Simulation summary

[r²SCAN] C15 EuIr2: σ_abs/V for a small spherical nanoparticle in water at λ = 400–700 nm = 12 μm²/μm³, σ_abs/V for a small spherical nanoparticle in water at λ = 700–1350 nm = 3.0 μm²/μm³
[r²SCAN] Ti6WAl5 (Cmmm, orthorhombic): σ_abs/V for a small spherical nanoparticle in water at λ = 400–700 nm = 13 μm²/μm³, σ_abs/V for a small spherical nanoparticle in water at λ = 700–1350 nm = 4.2 μm²/μm³
[r²SCAN] Pd5InSn (P4/mmm, tetragonal): σ_abs/V for a small spherical nanoparticle in water at λ = 400–700 nm = 19 μm²/μm³, σ_abs/V for a small spherical nanoparticle in water at λ = 700–1350 nm = 3.8 μm²/μm³
[r²SCAN] Hf6ZrTi2 (P6/mmm, hexagonal): σ_abs/V for a small spherical nanoparticle in water at λ = 400–700 nm = 13 μm²/μm³, σ_abs/V for a small spherical nanoparticle in water at λ = 700–1350 nm = 4.5 μm²/μm³
[r²SCAN] Hf3Zr4P8 (C2/m, monoclinic): σ_abs/V for a small spherical nanoparticle in water at λ = 400–700 nm = 17 μm²/μm³, σ_abs/V for a small spherical nanoparticle in water at λ = 700–1350 nm = 9.8 μm²/μm³
[r²SCAN] ZrCuGa2 (P4/mmm, tetragonal): σ_abs/V for a small spherical nanoparticle in water at λ = 400–700 nm = 12 μm²/μm³, σ_abs/V for a small spherical nanoparticle in water at λ = 700–1350 nm = 6.8 μm²/μm³
[r²SCAN] CrMnAl4 (P4/mmm, tetragonal): σ_abs/V for a small spherical nanoparticle in water at λ = 400–700 nm = 9.0 μm²/μm³, σ_abs/V for a small spherical nanoparticle in water at λ = 700–1350 nm = 5.3 μm²/μm³
[r²SCAN] BaPdZnGe2 (I-4m2): σ_abs/V for a small spherical nanoparticle in water at λ = 400–700 nm = 17 μm²/μm³, σ_abs/V for a small spherical nanoparticle in water at λ = 700–1350 nm = 9.5 μm²/μm³
[r²SCAN] Sc3CuGe3 (C2/m, monoclinic): σ_abs/V for a small spherical nanoparticle in water at λ = 400–700 nm = 14 μm²/μm³, σ_abs/V for a small spherical nanoparticle in water at λ = 700–1350 nm = 6.8 μm²/μm³
[r²SCAN] CuZn5 (Amm2, orthorhombic): σ_abs/V for a small spherical nanoparticle in water at λ = 400–700 nm = 6.6 μm²/μm³, σ_abs/V for a small spherical nanoparticle in water at λ = 700–1350 nm = 4.7 μm²/μm³
[r²SCAN] HfCo4Pd (F-43m): σ_abs/V for a small spherical nanoparticle in water at λ = 400–700 nm = 15 μm²/μm³, σ_abs/V for a small spherical nanoparticle in water at λ = 700–1350 nm = 3.4 μm²/μm³
[r²SCAN] YZr2Ni9 (P4/mmm, tetragonal): σ_abs/V for a small spherical nanoparticle in water at λ = 400–700 nm = 8.2 μm²/μm³, σ_abs/V for a small spherical nanoparticle in water at λ = 700–1350 nm = 1.5 μm²/μm³
[r²SCAN] Ti4CuGa5 (P4/m): σ_abs/V for a small spherical nanoparticle in water at λ = 400–700 nm = 14 μm²/μm³, σ_abs/V for a small spherical nanoparticle in water at λ = 700–1350 nm = 4.9 μm²/μm³
[r²SCAN] MgRu2B2 (P4/mbm, tetragonal): σ_abs/V for a small spherical nanoparticle in water at λ = 400–700 nm = 17 μm²/μm³, σ_abs/V for a small spherical nanoparticle in water at λ = 700–1350 nm = 4.1 μm²/μm³
[r²SCAN] Ba2In3Ge (Cm, monoclinic): σ_abs/V for a small spherical nanoparticle in water at λ = 400–700 nm = 12 μm²/μm³, σ_abs/V for a small spherical nanoparticle in water at λ = 700–1350 nm = 5.0 μm²/μm³
[r²SCAN] Ca3Rh8In (R3m): σ_abs/V for a small spherical nanoparticle in water at λ = 400–700 nm = 15 μm²/μm³, σ_abs/V for a small spherical nanoparticle in water at λ = 700–1350 nm = 3.1 μm²/μm³
[r²SCAN] ScZnGa (P63/mmc): σ_abs/V for a small spherical nanoparticle in water at λ = 400–700 nm = 16 μm²/μm³, σ_abs/V for a small spherical nanoparticle in water at λ = 700–1350 nm = 6.5 μm²/μm³
[r²SCAN] La2RhAuC (P4/mmm, tetragonal): σ_abs/V for a small spherical nanoparticle in water at λ = 400–700 nm = 25 μm²/μm³, σ_abs/V for a small spherical nanoparticle in water at λ = 700–1350 nm = 7.1 μm²/μm³
[r²SCAN] ZrAl7 (Fm-3m, cubic): σ_abs/V for a small spherical nanoparticle in water at λ = 400–700 nm = 11 μm²/μm³, σ_abs/V for a small spherical nanoparticle in water at λ = 700–1350 nm = 1.9 μm²/μm³
[r²SCAN] MgCo2Ge (Fm-3m, cubic): σ_abs/V for a small spherical nanoparticle in water at λ = 400–700 nm = 19 μm²/μm³, σ_abs/V for a small spherical nanoparticle in water at λ = 700–1350 nm = 4.8 μm²/μm³
[r²SCAN] Pd2Cu5Zn (Pbam, orthorhombic): σ_abs/V for a small spherical nanoparticle in water at λ = 400–700 nm = 21 μm²/μm³, σ_abs/V for a small spherical nanoparticle in water at λ = 700–1350 nm = 3.2 μm²/μm³
[r²SCAN] La2MgIr3Si4 (P-4m2, tetragonal): σ_abs/V for a small spherical nanoparticle in water at λ = 400–700 nm = 22 μm²/μm³, σ_abs/V for a small spherical nanoparticle in water at λ = 700–1350 nm = 6.1 μm²/μm³
[r²SCAN] ZrTi2Ge (Cmcm): σ_abs/V for a small spherical nanoparticle in water at λ = 400–700 nm = 14 μm²/μm³, σ_abs/V for a small spherical nanoparticle in water at λ = 700–1350 nm = 4.6 μm²/μm³
[r²SCAN] LaAuInGa2 (Imm2, orthorhombic): σ_abs/V for a small spherical nanoparticle in water at λ = 400–700 nm = 13 μm²/μm³, σ_abs/V for a small spherical nanoparticle in water at λ = 700–1350 nm = 4.1 μm²/μm³
[r²SCAN] AuCu3-type UAl3: σ_abs/V for a small spherical nanoparticle in water at λ = 400–700 nm = 14 μm²/μm³, σ_abs/V for a small spherical nanoparticle in water at λ = 700–1350 nm = 5.1 μm²/μm³
[r2SCAN+rVV10] Ca2FeRuB2 (P-4m2, tetragonal): σ_abs/V for a small spherical nanoparticle in water at λ = 400–700 nm = 24 μm²/μm³, σ_abs/V for a small spherical nanoparticle in water at λ = 700–1350 nm = 8.8 μm²/μm³
[r2SCAN+rVV10] Zr2CBi2 (R-3m, rhombohedral): σ_abs/V for a small spherical nanoparticle in water at λ = 400–700 nm = 15 μm²/μm³, σ_abs/V for a small spherical nanoparticle in water at λ = 700–1350 nm = 4.7 μm²/μm³
[r²SCAN] Hf6ZnGa2 (P-62m, hexagonal): σ_abs/V for a small spherical nanoparticle in water at λ = 400–700 nm = 18 μm²/μm³, σ_abs/V for a small spherical nanoparticle in water at λ = 700–1350 nm = 5.3 μm²/μm³
[r²SCAN] V4AlSnC2 (P-6m2, hexagonal): σ_abs/V for a small spherical nanoparticle in water at λ = 400–700 nm = 13 μm²/μm³, σ_abs/V for a small spherical nanoparticle in water at λ = 700–1350 nm = 6.1 μm²/μm³
[r²SCAN] CaRhGe2 (Cmcm, orthorhombic): σ_abs/V for a small spherical nanoparticle in water at λ = 400–700 nm = 21 μm²/μm³, σ_abs/V for a small spherical nanoparticle in water at λ = 700–1350 nm = 7.5 μm²/μm³
[r²SCAN] Sc8Ag (I4/mmm, tetragonal): σ_abs/V for a small spherical nanoparticle in water at λ = 400–700 nm = 23 μm²/μm³, σ_abs/V for a small spherical nanoparticle in water at λ = 700–1350 nm = 6.9 μm²/μm³
[r²SCAN] Pd3Bi2Sb2 (C2/m, monoclinic): σ_abs/V for a small spherical nanoparticle in water at λ = 400–700 nm = 16 μm²/μm³, σ_abs/V for a small spherical nanoparticle in water at λ = 700–1350 nm = 3.8 μm²/μm³